r2SCAN run on Tb4RhCd (F-43m) finished: electron count per formula unit in the interstitial region = 0.05